Compound; Symmetry; Functional; Result
MgCo₆P₄; P6̄m2; r2SCAN meta-GGA; total spin moment per formula unit 1.99 μB
KSc₂₈As₂₄Te₈; P3̄m1; r2SCAN+rVV10; total magnetic moment per formula unit 0.00 μB
ZnInAl₃As₄Se; Cm; HSE06 hybrid DFT; total magnetic moment 0.00 μB/formula unit
FeCoNi; I4mm; DFT (PBE); magnetic moment 4.91 μB per formula unit
Y₂CuFeO₅; Pmn2₁; HSE06 hybrid DFT; magnetic moment per formula unit 0.00 μB
Cs2AgBiBr6; Fm-3m; HSEsol; total spin moment 0.00 μB/formula unit
KTa(PO₄)₂; C2/m; r2SCAN+rVV10; M_tot 0.00 μB per formula unit
V₆₄RhAl₃₁C₃₂; P6̄m2; r2SCAN meta-GGA; total magnetic moment per formula unit 0.00 μB